Simulation summary

r2SCAN+rVV10 predicts that Sr6BiSb2As in #14 has a gap slope with pressure of 20.1 meV/GPa, a theoretical gap slope with log volume of -0.56 eV, a theoretical least direct gap slope with log volume of -0.56 eV and a hydrostatic bulk modulus of 27.9 GPa.
r2SCAN+rVV10 gives CeI3Br in #63 a mean Bader basin volume (Ce) of 20.2 Å³, a mean Bader basin volume (I) of 49.8 Å³ and a mean Bader basin volume (Br) of 41.8 Å³.
r2SCAN meta-GGA gives Co7Pd in #187 a density of 9.54 g/cm³.
r2SCAN meta-GGA predicts that Pb2MnAlS5 in #36 has a nearest neighbours (Al–S) of 2.22 Å, a nearest neighbours (Mn–S) of 2.41 Å and a nearest neighbours (Pb–S) of 2.75 Å.